Computed values

Compound; Symmetry; Case; Theory; 3rd-order/2nd-order force ratio in percent for thermal displacements with classical statistics; Percentage contribution of four-phonon processes to the scattering of heat-carrying phonons; Percentage contribution of tunneling to thermal conductivity
CsIO₃; R3m; for T = 300 K; r²SCAN; 18; 19; 9
LiGaRh₄O₈; F4̄3m; for T = 600 K; r²SCAN; 21; 6; 2